Computed values

With a switching path (energies and Berry phases in r2SCAN+D4), we obtain for AgBiSeS (space group Pmn2₁, no. 31) an intrinsic coercive field of 1.4 MV/cm.
Calculations on K₂TiO₂F₂ (space group Fmm2, no. 42) with a switching path (energies and Berry phases in r2SCAN+rVV10) yield an intrinsic coercive field of 3.4 MV/cm.
Calculations on SbI₃Br₂Cl₆ (space group P1̄, no. 2) with a symmetry test for polarity (on r2SCAN+rVV10's structure) yield an intrinsic coercive field of 0.0 MV/cm.